Mg2IrCuO6 (magnesium iridium copper oxide) [R3] by PET-OMat-S (machine-learned potential) => conventional cell volume (hexagonal axes, Z = 3) 317.0 Å³, volume per atom 10.57 Å³
SrPdVO5 [P-1] by r2SCAN meta-GGA => conventional cell volume (Z = 2) 216.3 Å³
Y-Au-Mg compound Y3Au2Mg3 [P-62m] by SG4 => conventional cell volume (Z = 1) 193.6 Å³
PtPdNi2Si3Ge [Pm] by r2SCAN meta-GGA => conventional cell volume 110.4 Å³, number of atoms in the cell 8, volume per atom 13.80 Å³